Simulation summary

cubic Ni2MnIn intermetallic in Fm-3m, no. 225; AM05; net magnetic moment: 4.24 μB per formula unit
orthorhombic UFeAl intermetallic in Amm2, no. 38; r²SCAN; total spin moment: 1.0 μB per formula unit
MnFe4Co2Pt in I4/mmm; rMS-RPBEl (remark: another spin order may be lower); net magnetic moment: 18.35 μB per formula unit
trigonal Ca3Zn2O5 (calcium zinc oxide) in P3m1, no. 156; r²SCAN; net magnetic moment: 0.06 μB per formula unit
trigonal Sc2MoO6 (scandium molybdenum oxide) in P321, no. 150; r²SCAN; total magnetic moment: 0.00 μB per formula unit
Ba24W7O42(SO6) in Fm-3m; r²SCAN; total magnetic moment per formula unit: 0.00 μB
orthorhombic BaYNiO4 (barium yttrium nickel oxide) in Pnma, no. 62; PBE+U (remark: other calculations of this phase find no net moment); total magnetic moment per formula unit: 1.00 μB
cubic Er4Pd7Ga6 intermetallic in Im-3m, no. 229; r²SCAN (remark: 4f moments left out); net moment per formula unit: 0.00 μB
triclinic LaBiTc2O10 (lanthanum bismuth technetium oxide) in P1, no. 1; r²SCAN; net magnetic moment: 0.00 μB per formula unit
rhombohedral BaCu9Al4 intermetallic in R-3m, no. 166; r²SCAN; magnetic moment: 0.00 μB per formula unit
monoclinic TiSeF8 in P2_1/c, no. 14; r²SCAN+rVV10; magnetic moment: 0.00 μB per formula unit
trigonal Rh4NiMn5 intermetallic in P3m1, no. 156; HSE (remark: another spin order may be lower); net moment per formula unit: 22.75 μB
NaAlSBr2 in Ima2; r²SCAN; magnetic moment per formula unit: 0.00 μB
triclinic AlF3 (aluminum fluoride) in P1, no. 1; r²SCAN; magnetic moment per formula unit: 0.00 μB
Sm-211 (CuSm2BaO5); r²SCAN (remark: in its own antiferromagnetic order; 4f moments left out); net magnetic moment: 0.00 μB per formula unit
tetragonal AgMnSi (silver manganese silicide) in P4/nmm, no. 129; r²SCAN (remark: another spin order may be lower); magnetic moment: 2.25 μB/formula unit